Simulation summary

r²SCAN gives SrPd₂Al in Pmmn a modulus of elasticity in shear of 24.3 GPa, a tensile modulus of 64.2 GPa, a ν of 0.32, a calculated density of 6.15 g cm⁻³, a bulk modulus of elasticity of 59.6 GPa and an elastic anisotropy index Aᵁ of 0.87.